Formula  Space group  System  Theory  Remark  Result
ordered GaSb$_{0.25}$As$_{0.75}$  P-43m, #215  As vacancy (VAs)  DD-RSH-CAM  further charges may be stable  (1+/1-) defect level above the top of the valence band 0.37 eV; (1+/1-) defect level below the bottom of the conduction band 0.53 eV
HfTaNbWSi$_2$  Cm, #8  -  SCAN+rVV10  -  average DOS within approximately ±0.4 eV of the Fermi level 0.583 states/eV per atom; ΔH$_{mix}$ relative to HfTa$_2$WSi$_2$ (Fmm2) and HfNb$_2$WSi$_2$ (Fmm2) -1.095 meV atom⁻¹
beta-Ga2O3  C2/m  S on O's site next to interstitial Li  r2SCAN meta-GGA  S_O–Li_i(+5) may not be converged  metastable (5+/4+) defect level above the top of the valence band 0.32 eV
CoGa(110)/BeO(10-10) stack  -  -  r2SCAN+rVV10  -  d$_{min}$ (film–substrate) 2.22 Å; interface dipole Δ 0.99 eV
Sn$_8$Sb$_4$Te$_3$  C2/m, #12  -  r2SCAN+rVV10  -  closest Sn–Sb contact distance 3.02 Å; closest Sn–Te contact distance 3.07 Å
Sr3RhIn3Sn2  P-62m  -  r2SCAN meta-GGA  -  plasma energy ħω_p 3.26 eV; rms band velocity at the Fermi level 3.89 ×10⁵ m/s; figure of merit ρ$_{0λ}$ 21.6 ×10⁻¹⁶ Ω m²; lowest free-carrier plasma energy 2.64 eV; maximum Drude plasma frequency 3.53 eV; product of resistivity and electron mean free path along the most favourable axis 19.8 ×10⁻¹⁶ Ω m²
Hf$_3$O$_3$N$_2$  Cm, #8  substitutional Cl on the O site (ClO), site at 0.91 0 0.82, multiplicity 2, Wyckoff letter a  HSE06 hybrid DFT  -  (1+/0) defect level above the top of the valence band 3.47 eV; donor ionization energy (1+/0) 1.07 eV; acceptor ionization energy (0/1-) 3.73 eV; (0/1-) defect level below the bottom of the conduction band 0.81 eV
ordered Hf$_{0.5}$Ti$_{0.5}$SiO$_4$  I-4m2, #119  calculated at 600 K  r2SCAN meta-GGA  -  κ$_{ph}$ ∥ a 5.3 W m⁻¹ K⁻¹; b-axis lattice thermal conductivity 5.3 W m⁻¹ K⁻¹; κ$_L$ along c 4.9 W m⁻¹ K⁻¹
BeAg2SnS4  I-42m  (100) surface, 13.1 Å film  HSE06 hybrid DFT  -  specific surface energy 0.70 J m-2
Sr$_2$CmO$_4$  Pbam, #55  -  r2SCAN meta-GGA  -  total magnetization 0.00 μB per formula unit
intermetallic Sc$_2$AgAu  P4/mmm, #123  -  r2SCAN meta-GGA  -  Sc 3d PDOS at E$_F$ (states/eV/Sc atom) 0.87; Ag 4d PDOS at E$_F$ (states/eV/Ag atom) 0.080; Au 5d PDOS at E$_F$ (states/eV/Au atom) 0.078
intermetallic SrMg$_4$Pd  Cmcm, #63  -  r2SCAN meta-GGA  -  modulus of rigidity 18 GPa; Young's modulus 46 GPa
intermetallic Y$_2$CoNi  P4/mmm, #123  -  rSCAN  -  average DOS within approximately ±0.2 eV of the Fermi level 0.503 states/eV per atom; mean carrier speed at the Fermi energy 5.356 10⁵ m/s; spin polarization around the Fermi energy 28.84 %; maximum local spin moment 1.419 μB
CaBe2Ge2-type YIr$_2$Si$_2$  -  -  r2SCAN meta-GGA  -  σ$_{abs}$/V for a small spherical nanoparticle in water at λ = 400–700 nm 18 μm²/μm³; σ$_{abs}$/V for a small spherical nanoparticle in water at λ = 700–1350 nm 6.6 μm²/μm³
C$_{12}$H$_{24}$Cl$_2$CuN$_4$O$_{18}$Sr$_2$  P-1, #2  -  HSE06 hybrid DFT  -  size of the largest magnetic moment inside any copper atomic sphere 0.75 μB
Ni$_2$BiS (nickel bismuth sulfide)  Pmma, #51  -  r2SCAN+rVV10  -  N(E$_F$) with SOC 0.51 per eV per atom
Ca4Te3Se  Pm-3m  -  HISS  -  theoretical widest band gap in the vicinity of the Fermi level 2.821 eV; theoretical energy of the lowest unoccupied state relative to the highest occupied state 2.821 eV
intermetallic Hf$_2$Co$_3$Zn  R-3m, #166  -  r2SCAN meta-GGA  -  σ$_{abs}$/V for a small spherical nanoparticle in water at λ = 400–700 nm 13 μm²/μm³; σ$_{abs}$/V for a small spherical nanoparticle in water at λ = 700–1350 nm 4.2 μm²/μm³
alpha-ZrCr$_2$  -  -  revPBE+D3  -  spin moment per Cr atom 0.00 μB
ordered Si$_{0.5}$Ge$_{2.5}$N$_4$  Pm, #6  under +1.8% shear between [001] and [010]  mBJ  -  theoretical min. direct gap 3.805 eV
ScGaNb$_2$O$_8$ (scandium gallium niobium oxide)  Cm, #8  -  r2SCAN with the gap of HSE06, with independent particles  -  k$_{film}$(193 nm) 1.03; film n at 193 nm 2.83
C$_{16}$H$_{12}$F$_3$NO$_2$  P-1, #2  -  r2SCAN+rVV10  -  a-axis electron effective mass 6.8 mₑ
Ca$_3$SiN$_3$F  C2/c, #15  -  r2SCAN shifted to the HSE06 gap  -  refractive index for 589 nm light polarised at an angle of 13° to the a-axis 2.07; refractive index (589 nm, 12° from c) 2.10; index of refraction along b at a wavelength of 589 nm 2.15
RbYS$_2$(0001)/hexagonal MoTe$_2$(0001) heterointerface  -  -  r2SCAN+rVV10 with HSE06 band edges  -  valence band offset E$_v$(RbYS$_2$) − E$_v$(MoTe$_2$) 0.677 eV; conduction band offset E$_c$(RbYS$_2$) − E$_c$(MoTe$_2$) 2.69 eV
intermetallic MgCuGa  I4mm, #107  cell parameters taken from MgPdGa  WC  -  average DOS within approximately ±0.2 eV of the Fermi level 0.348 states/eV per atom; mean carrier speed at the Fermi energy 9.340 10⁵ m/s
Ca3Co4P4  I-43m  -  r2SCAN meta-GGA  -  real permittivity ε′ at 633 nm 3.0; imaginary dielectric function ε$_2$(633 nm) 16
magnesium tetraphosphide (MgP$_4$)  P2$_1$/c, #14  substitutional Ge on the P site (GeP), 4e position (0.4, 0.61, 0.1), grown under conditions most conducive to this defect  r2SCAN with HSE06 band edges  -  ΔE$_f$(q = 0) with the Fermi energy at the VBM 1.21 eV; ΔE$_f$(q = -1) with the Fermi energy at the VBM 1.29 eV
LiPaZrSe4  Imma  -  HSE06 hybrid DFT  -  theoretical energy band gap 0.00 eV
FeCo2Pt  I-4m2  -  r2SCAN meta-GGA  -  atomic volume 12.4 Å³ per atom
Ir(111) bonded to fluorite-type SrF$_2$(111)  -  -  r2SCAN+rVV10  -  interfacial distance 2.37 Å
ordered Mg$_{0.5}$Zn$_{0.5}$O  P3m1, #156  substitutional N on the O site (NO), lattice site 1a (0 0 0.61), growth environment most favourable for its incorporation  r2SCAN with HSE06 band edges  -  ΔE$_f$(q = +1) with the Fermi energy at the VBM 1.71 eV; ΔE$_f$(q = 0) with the Fermi energy at the VBM 2.62 eV; ΔE$_f$(q = -1) with the Fermi energy at the VBM 4.75 eV
YMnW2O8  P-1  -  r2SCAN+U  -  modulus of rigidity 52.1 GPa; Young's modulus 139 GPa; Poisson coefficient 0.33; theoretical density 7.29 g/cm³; incompressibility K 134 GPa; universal elastic anisotropy (A$_U$) 0.62